{"compound": "Zn₂Pd₂MgBa", "space_group": "P-3m1", "method": "r2SCAN", "unit cell volume [Å³]": 129.0, "number of atoms in the cell": 6}
{"compound": "Al₂AuBa", "space_group": "Cmcm", "method": "r2SCAN", "unit cell volume [Å³]": 406.4, "number of formula units Z": 4, "volume per atom [Å³]": 25.40}
{"compound": "ScNbO4", "space_group": "I41/a", "method": "vdW-DF", "unit cell volume [Å³]": 278.9, "number of atoms in the cell": 24, "volume per atom [Å³]": 11.62}
{"compound": "Ge3S5Se", "space_group": "R3", "method": "r²SCAN+rVV10", "unit cell volume (hexagonal axes, Z = 3) [Å³]": 547.9}
{"compound": "NiPdV", "space_group": "P-6m2", "method": "r2SCAN", "unit cell volume (Z = 1) [Å³]": 38.36}
{"compound": "Na3Mg2(CN2)2(N3)3", "space_group": "C2/m", "method": "r²SCAN+rVV10", "unit cell volume [Å³]": 486.0, "number of formula units Z": 2, "volume per atom [Å³]": 12.15}
{"compound": "ordered W₀.₇₅Mo₀.₂₅Se₂", "space_group": "Imm2", "method": "MACE-MPA-0+D3(BJ) (machine-learned potential)", "unit cell volume (24 atoms) [Å³]": 494.5}
{"compound": "UP₂S₇", "space_group": "Fddd", "method": "r²SCAN+rVV10", "unit cell volume [Å³]": 4114, "number of formula units Z": 16}